Simulation summary

orthorhombic LaAu2Sb (Pmmn, #59) / r2SCAN / shortest Au–Sb bond length: 2.86 Å / shortest La–Au bond length: 3.15 Å
orthorhombic ordered Mg0.5Cd0.5Te (Pmn21, #31) / r2SCAN+rVV10 / shortest Mg–Te bond length: 2.78 Å / shortest Cd–Te bond length: 2.82 Å
orthorhombic silicon(IV) sulfide (I212121, #24) / r2SCAN / shortest Si–S bond length: 2.14 Å
orthorhombic CsLa2CuTeSe3 (Cmcm, #63) / r2SCAN+rVV10 / shortest Cu–Se bond length: 2.47 Å / shortest La–Se bond length: 2.90 Å / shortest La–Te bond length: 3.26 Å / shortest Cs–Se bond length: 3.60 Å